| Formula | Space group | Method | Result |
|---|---|---|---|
| rhombohedral In4Al4P4Sb3As | No. 160 | DFT (PBE) | unit cell volume (hexagonal axes) 1314 Å³; number of atoms in the cell 48; volume per atom 27.37 Å³ |
| cubic AgZnCo4Se8 | No. 216 | r2SCAN meta-GGA | volume of the conventional unit cell (56 atoms) 1053 Å³; volume per atom 18.80 Å³ |
| CsCl-type MgDy | - | DFT (PBEsol) | cell volume V (2 atoms) 53.62 Å³ |
| cubic copper (Cu) | No. 225 | r2SCAN meta-GGA | volume of the unit cell 45.86 Å³; number of atoms in the cell 4 |
| SmAsS | Pnma | r2SCAN meta-GGA | volume of the unit cell 263.3 Å³; number of formula units Z 4 |
| Si3Sn | Fm-3m | DFT (PBEsol) | cell volume V 281.2 Å³; number of formula units Z 4 |
| tetragonal ScYN2 | No. 123 | PET-OMat-S (machine-learned potential) | cell volume (4 atoms) 52.93 Å³ |
| Nb2W2C3 | I4/mmm | optB88-vdW | volume of the unit cell (Z = 2) 168.7 Å³ |
| triclinic SrYMnFeO6 | No. 2 | r²SCAN+U | cell volume V (20 atoms) 224.8 Å³ |
| tetragonal CoPdP | No. 129 | r2SCAN meta-GGA | conventional cell volume 74.48 Å³; number of formula units Z 2 |
| monoclinic InGaO3 | No. 8 | PET-OMAD-S (machine-learned potential) | unit cell volume 239.8 Å³; number of formula units Z 4 |
| monoclinic Al2B4SbAs5 | No. 8 | DFT (PBEsol) | volume of the unit cell (Z = 2) 410.2 Å³; volume per atom 17.09 Å³ |
| tetragonal HfAu2Cu | No. 123 | PET-OMat-S (machine-learned potential) | unit cell volume 68.43 Å³; number of atoms in the cell 4 |
| Sc4YN5 | Immm | DFT-LDA | unit cell volume (20 atoms) 231.0 Å³ |
| orthorhombic cobalt chloride (CoCl2) | No. 61 | r²SCAN+rVV10 | volume of the unit cell (12 atoms) 207.1 Å³ |
| orthorhombic SrAgCuSi2 | No. 22 | HSE06 hybrid DFT | conventional cell volume (Z = 4) 379.5 Å³; volume per atom 18.97 Å³ |